According to r²SCAN+rVV10, C₁₅H₁₅N₅O₃Zn (P1̄) has a V/N of 9.8 Å3/atom.

At the HSE06 level, TaNbP2O10 (Amm2) shows an incompressibility of 133 GPa.